DFT (PBEsol) gives rhombohedral CoCu₃ in R-3m (remark: other calculations of this phase find no net moment) a total spin moment of 1.51 μB/formula unit. r2SCAN meta-GGA predicts that orthorhombic Mn₃C₂ in Cmcm has a total spin moment of 7.08 μB/formula unit.